Calculated properties

At the r2SCAN level, fcc Ho shows a reflectance at 450 nm of 53 %, a reflectance at 550 nm of 54 %, a reflectance at 633 nm of 56 % and a reflectance at 650 nm of 56 %.
At the r2SCAN level, Nb2SnAuS4 [P-3m1] shows a reflectance at 450 nm of 37 %, a reflectance at 550 nm of 36 %, a reflectance at 633 nm of 44 % and a reflectance at 650 nm of 44 %.
According to r2SCAN, CaCu5P2 [Immm] has a reflectance at 450 nm of 40 %, a reflectance at 550 nm of 33 %, a reflectance at 633 nm of 28 % and a reflectance at 650 nm of 30 %.
At the r2SCAN level, Al2IrMg [Cmcm] shows a reflectance at 450 nm of 46 %, a reflectance at 550 nm of 60 %, a reflectance at 633 nm of 65 % and a reflectance at 650 nm of 65 %.